DFT results

formula, space group, method, remark, result
NbZrN2, No. 166, DFT (r2SCAN), -, "volume of the unit cell (hexagonal axes, Z = 3) 136.3 Å³"
AgAuSe4, P21/m, r2SCAN+rVV10, -, volume of the unit cell 280.1 Å³; number of atoms in the cell 12
Hg2CdSe2Te, No. 44, MACE-MPA-0 (machine-learned potential), -, volume of the unit cell 314.6 Å³; number of formula units Z 2
MoHfTiC3, No. 44, mBEEF, -, volume of the unit cell 128.8 Å³; number of atoms in the cell 12
InTe-I, -, MS0, -, volume of the unit cell (16 atoms) 518.2 Å³
Rb2LiIrCl6, I4/m, HSE12s, doubtful, volume of the unit cell 490.4 Å³; number of atoms in the cell 20
PdSe, No. 135, DFT (r2SCAN), -, volume of the unit cell 964.3 Å³; number of formula units Z 24
Pt4Zr2HfGe2Si2, No. 71, HSEsol, -, volume of the unit cell 355.6 Å³; number of atoms in the cell 22; volume per atom 16.17 Å³
Ca2Rb2Cl5Br, No. 65, DFT (LDA), -, volume of the unit cell 592.6 Å³; number of formula units Z 2; volume per atom 29.63 Å³
Au2Ca5, No. 15, DFT (r2SCAN), -, volume of the unit cell (28 atoms) 887.6 Å³; volume per atom 31.70 Å³
TlAsO2, No. 9, r2SCAN+rVV10, -, volume of the unit cell (16 atoms) 297.3 Å³
HgMgTe2, No. 115, DFT (LDA), -, volume of the unit cell 131.6 Å³; number of atoms in the cell 4
PtCs2H6, No. 225, DFT (r2SCAN), -, volume of the unit cell (Z = 4) 723.6 Å³; volume per atom 20.10 Å³
GeSiO4, No. 4, PET-MAD-S 1.6 (machine-learned potential), -, volume of the unit cell (12 atoms) 184.2 Å³; volume per atom 15.35 Å³
Nb8Cd, I4/mmm, hybrid DFT (HSE06), -, volume of the unit cell 326.6 Å³; number of atoms in the cell 18
Sr5P2O2, No. 62, DFT (r2SCAN), -, volume of the unit cell (36 atoms) 892.1 Å³; volume per atom 24.78 Å³
Nb4HfC2N3, No. 166, PET-MAD-S 1.6 (machine-learned potential), -, "volume of the unit cell (hexagonal axes, Z = 3) 336.9 Å³"
orthorhombic B19 NiTi, -, DFT (PBEsol), -, volume of the unit cell 51.97 Å³; number of atoms in the cell 4
Zn3PdIr2, No. 65, hybrid DFT (HSE06), -, volume of the unit cell (Z = 2) 164.5 Å³
AlBe2Ge2N5, No. 4, DFT (r2SCAN), -, volume of the unit cell (80 atoms) 755.2 Å³
Au3NaCs4, No. 25, DFT (r2SCAN), -, volume of the unit cell 361.0 Å³; number of atoms in the cell 8
GaInB2P3Sb, No. 8, DFT (LDA), -, volume of the unit cell (Z = 2) 281.6 Å³
Mn2MgNa2P2F2, No. 139, HSEsol, -, volume of the unit cell (18 atoms) 270.2 Å³; volume per atom 15.01 Å³
TaGaO4, No. 65, PET-OMAD-S (machine-learned potential), -, volume of the unit cell 130.8 Å³; number of atoms in the cell 12; volume per atom 10.90 Å³